Computed values

r²SCAN+rVV10 run on Sn2CaBaCl8 in P-1, no. 2 finished: energy above hull (E_hull) = 68 meV atom⁻¹, cohesive energy per atom = 3.82 eV atom⁻¹, density = 3.16 g cm⁻³, formation enthalpy with spin-orbit coupling = -1.995 eV atom⁻¹
r²SCAN+U run on defect antifluorite CoLi6O4 finished: energy above hull (E_hull) = 0.0 meV atom⁻¹, density = 2.80 g cm⁻³
r²SCAN+U run on USrLi2Cl8 in Cmmm, no. 65 finished: energy above hull (E_hull) = 52 meV atom⁻¹, density = 3.12 g cm⁻³
r²SCAN+rVV10 run on H5O9AgS2 in P21/c, no. 14 finished: energy above hull (E_hull) = 1 meV atom⁻¹, cohesive energy per atom = 3.92 eV atom⁻¹, density = 3.09 g cm⁻³
r2SCAN meta-GGA run on TiPb4O6 in Cc, no. 9 finished: energy above hull (E_hull) = 101 meV atom⁻¹, cohesive energy per atom = 4.74 eV atom⁻¹, density = 7.72 g cm⁻³, formation enthalpy with spin-orbit coupling = -1.640 eV atom⁻¹
r2SCAN meta-GGA run on Y3LaO6 in Ia-3, no. 206 finished: energy above hull (E_hull) = 26 meV atom⁻¹, cohesive energy per atom = 7.13 eV atom⁻¹, density = 5.29 g cm⁻³
r2SCAN meta-GGA run on CsTa(PO4)2 in C2/m finished: energy above hull (E_hull) = 0.0 meV atom⁻¹, cohesive energy per atom = 5.87 eV atom⁻¹, density = 4.12 g cm⁻³, formation enthalpy with spin-orbit coupling = -2.686 eV atom⁻¹
r2SCAN meta-GGA run on Tl2NiPu3O12 in C2/m finished: energy above hull (E_hull) = 130 meV atom⁻¹, cohesive energy per atom = 4.96 eV atom⁻¹, density = 7.69 g cm⁻³, formation enthalpy with spin-orbit coupling = -2.101 eV atom⁻¹
r2SCAN meta-GGA run on IrCuSiS4 in Imma, no. 74 finished: energy above hull (E_hull) = 0.0 meV atom⁻¹, cohesive energy per atom = 4.58 eV atom⁻¹, density = 5.88 g cm⁻³, formation enthalpy with spin-orbit coupling = -0.649 eV atom⁻¹
r2SCAN meta-GGA run on Cu2ZnHfS4 in I-42m finished: energy above hull (E_hull) = 69 meV atom⁻¹, cohesive energy per atom = 4.38 eV atom⁻¹, density = 5.26 g cm⁻³, formation enthalpy with spin-orbit coupling = -0.944 eV atom⁻¹
r²SCAN+rVV10 run on C2H6N8O3 in P-1, no. 2 finished: energy above hull (E_hull) = 398 meV atom⁻¹, cohesive energy per atom = 4.18 eV atom⁻¹, density = 1.79 g cm⁻³
r²SCAN+rVV10 run on Cs4Pr3BiS8 in R-3m (remark: 4f levels left out) finished: energy above hull (E_hull) = 1 meV atom⁻¹, density = 4.74 g cm⁻³, formation enthalpy with spin-orbit coupling = -1.803 eV atom⁻¹
r2SCAN meta-GGA run on NbAc2NaO6 in P21/c, no. 14 finished: energy above hull (E_hull) = 0.0 meV atom⁻¹, cohesive energy per atom = 6.43 eV atom⁻¹, density = 7.60 g cm⁻³, formation enthalpy with spin-orbit coupling = -3.265 eV atom⁻¹
r2SCAN meta-GGA run on perovskite HfCdO3 finished: energy above hull (E_hull) = 18 meV atom⁻¹, cohesive energy per atom = 5.96 eV atom⁻¹, density = 9.05 g cm⁻³, formation enthalpy with spin-orbit coupling = -2.762 eV atom⁻¹
r2SCAN meta-GGA run on Ge7Si9 in P1, no. 1 finished: energy above hull (E_hull) = 8 meV atom⁻¹, cohesive energy per atom = 4.32 eV atom⁻¹, density = 3.73 g cm⁻³
r²SCAN+U+rVV10 run on C6H12MnO14P2 in P-1, no. 2 finished: energy above hull (E_hull) = 132 meV atom⁻¹, density = 2.18 g cm⁻³
r²SCAN+rVV10 run on PuRb2Cl5 in Pnma, no. 62 finished: energy above hull (E_hull) = 0.0 meV atom⁻¹, cohesive energy per atom = 3.96 eV atom⁻¹, density = 4.24 g cm⁻³, formation enthalpy with spin-orbit coupling = -2.453 eV atom⁻¹
r2SCAN meta-GGA run on CuSr2BaF8 in P-1, no. 2 finished: energy above hull (E_hull) = 76 meV atom⁻¹, cohesive energy per atom = 4.95 eV atom⁻¹, density = 4.48 g cm⁻³
r2SCAN meta-GGA run on TiLuO3Cl in C2/m, no. 12 finished: energy above hull (E_hull) = 0.0 meV atom⁻¹, cohesive energy per atom = 6.51 eV atom⁻¹, density = 5.88 g cm⁻³
r²SCAN+rVV10 run on SnLiCsCl6 in P312, no. 149 finished: energy above hull (E_hull) = 58 meV atom⁻¹, cohesive energy per atom = 3.23 eV atom⁻¹, density = 2.78 g cm⁻³, formation enthalpy with spin-orbit coupling = -1.705 eV atom⁻¹
r²SCAN+rVV10 run on RuCs2Br2F4 in Fmmm, no. 69 finished: energy above hull (E_hull) = 30 meV atom⁻¹, cohesive energy per atom = 3.79 eV atom⁻¹, density = 4.72 g cm⁻³
r²SCAN+rVV10 run on In2Ba3As4 in C2/m, no. 12 finished: energy above hull (E_hull) = 33 meV atom⁻¹, cohesive energy per atom = 3.74 eV atom⁻¹, density = 5.57 g cm⁻³
r2SCAN meta-GGA run on NpMgCa2O6 in P21/c, no. 14 finished: energy above hull (E_hull) = 11 meV atom⁻¹, cohesive energy per atom = 5.95 eV atom⁻¹, density = 5.75 g cm⁻³, formation enthalpy with spin-orbit coupling = -3.257 eV atom⁻¹
r²SCAN+rVV10 run on C9H6CoN8O2 in C2, no. 5 finished: energy above hull (E_hull) = 402 meV atom⁻¹, cohesive energy per atom = 5.02 eV atom⁻¹, density = 1.94 g cm⁻³